DFT results

We ran r²SCAN+U, quasi-harmonic to first order, at constant pressure, with the electrons' part, if any on Mo2Lu2O7 (I4_1/a) and found that its r2SCAN+U isobaric heat capacity at 300 K is 222 J/(mol K).

When SnInY4N (Cmcm) is calculated with DFT (r2SCAN), the ΔE_hull is 42 meV atom⁻¹, the energy of cohesion is 4.91 eV/atom, the DOS(EF) is 0.10 per eV per atom, the unenhanced Sommerfeld coefficient γ is 1.75 mJ/(mol K²), the mass per unit volume is 5.65 g/cm3 and the heat of formation with spin-orbit effects included is -1.070 eV/atom.

We ran DFT (r2SCAN) on In2Pd3Mn (P4/mmm) and found that its ΔE_hull is 27 meV atom⁻¹, its energy of cohesion is 3.93 eV/atom, its DOS(EF) is 0.37 per eV per atom, its unenhanced Sommerfeld coefficient γ is 5.28 mJ/(mol K²) and its mass per unit volume is 10.05 g/cm3.

When PtPd5As (P4/mmm) is calculated with DFT (r2SCAN), the ΔE_hull is 19 meV atom⁻¹, the energy of cohesion is 4.37 eV/atom, the DOS(EF) is 0.53 per eV per atom, the unenhanced Sommerfeld coefficient γ is 8.75 mJ/(mol K²), the mass per unit volume is 12.16 g/cm3 and the heat of formation with spin-orbit effects included is -0.216 eV/atom.

As measured, SnCu3 (phase not stated) has a density of 8.9 g/cm³ (298 K). As measured, SnCu3 (ε) has a formation enthalpy of -33 kJ/mol (298 K). We ran DFT (r2SCAN) on SnCu3 (Cmcm) and found that its ΔE_hull is 30 meV atom⁻¹, its energy of cohesion is 3.71 eV/atom, its DOS(EF) is 0.23 per eV per atom, its unenhanced Sommerfeld coefficient γ is 2.16 mJ/(mol K²), its mass per unit volume is 9.15 g/cm3 and its heat of formation with spin-orbit effects included is 0.032 eV/atom.

When SrMg2(AsO4)2 (P-1) is calculated with DFT (r2SCAN), the vibrational entropy at 50 K is 16 J/(mol K), the vibrational entropy at 100 K is 61 J/(mol K), the vibrational entropy at 200 K is 159 J/(mol K), the vibrational entropy at 298 K is 243 J/(mol K), the vibrational entropy at 600 K is 432 J/(mol K) and the vibrational entropy at 1000 K is 586 J/(mol K).

When Al6Co5Pt (Cmmm) (using the PtRu5Al6 cell parameters) is calculated with PBEsol+DMFT, the electronic specific-heat coefficient γ is 55.56 mJ/(mol K²).

We ran r²SCAN+rVV10 on BaK2Rb3Br6 (C2/m) and found that its ΔE_hull is 57 meV atom⁻¹, its energy of cohesion is 3.20 eV/atom, its DOS(EF) is 0.30 per eV per atom, its unenhanced Sommerfeld coefficient γ is 8.4 mJ/(mol K²) and its mass per unit volume is 3.43 g/cm3.

We ran DFT (r2SCAN) on Nb2MnRu3 (P63/mmc) and found that its ΔE_hull is 181 meV atom⁻¹, its energy of cohesion is 5.96 eV/atom, its DOS(EF) is 1.03 per eV per atom, its unenhanced Sommerfeld coefficient γ is 14.58 mJ/(mol K²) and its mass per unit volume is 9.97 g/cm3.

We ran DFT (r2SCAN) on Y6CTe3S2 (C2/m) and found that its ΔE_hull is 16 meV atom⁻¹, its energy of cohesion is 5.43 eV/atom, its DOS(EF) is 0.40 per eV per atom, its unenhanced Sommerfeld coefficient γ is 11.3 mJ/(mol K²), its mass per unit volume is 5.67 g/cm3 and its heat of formation with spin-orbit effects included is -1.672 eV/atom.

When MnCu6Zn5 (Immm) is calculated with DFT (r2SCAN), the ΔE_hull is 18 meV atom⁻¹, the energy of cohesion is 2.92 eV/atom, the DOS(EF) is 0.26 per eV per atom, the unenhanced Sommerfeld coefficient γ is 7.3 mJ/(mol K²) and the mass per unit volume is 8.38 g/cm3.

We ran DFT (r2SCAN) on Rh2Mg2Si (P4/mbm) and found that its ΔE_hull is 12 meV atom⁻¹, its energy of cohesion is 4.48 eV/atom, its DOS(EF) is 0.43 per eV per atom, its unenhanced Sommerfeld coefficient γ is 5.15 mJ/(mol K²) and its mass per unit volume is 5.89 g/cm3.